Calculated properties

When CrTi2Te4 (No. 12) is calculated with r2SCAN meta-GGA, the C44 is 38.0 GPa, the C55 is 32.8 GPa, the C66 is 28.0 GPa, the C15 is -5.4 GPa, the C25 is 3.5 GPa and the C35 is 3.2 GPa.
When TiMoIr6 (No. 187) is calculated with r2SCAN meta-GGA, the C11 is 630 GPa, the C12 is 201 GPa, the C13 is 184 GPa, the C33 is 683 GPa and the C44 is 172 GPa.
When CuInTiSe3 (No. 11) is calculated with r2SCAN meta-GGA, the C46 is 3.5 GPa.
We ran r2SCAN+rVV10 on Y2SnTe4 (No. 12) and found that its C44 is 18.9 GPa, its C55 is 18.5 GPa, its C66 is 19.5 GPa, its C15 is -3.4 GPa, its C25 is -0.9 GPa and its C35 is 1.5 GPa.
We ran r2SCAN meta-GGA on MgZnAl (No. 189) and found that its C11 is 106 GPa, its C12 is 58.0 GPa, its C13 is 45.6 GPa, its C33 is 104 GPa and its C44 is 38.7 GPa.
When Sr2CuF8 (No. 2) is calculated with r2SCAN meta-GGA, the C11 is 68.0 GPa, the C12 is 48.6 GPa, the C13 is 36.8 GPa, the C22 is 45.1 GPa, the C23 is 29.1 GPa and the C33 is 74.1 GPa.
When FePtSb4 (No. 10) is calculated with r2SCAN meta-GGA, the C46 is -7.1 GPa.
We ran r2SCAN+U on CrTa2O5N (No. 1) and found that its C24 is -0.7 GPa, its C25 is -0.5 GPa, its C26 is -2.0 GPa, its C34 is -0.2 GPa, its C35 is -3.9 GPa and its C36 is 2.4 GPa.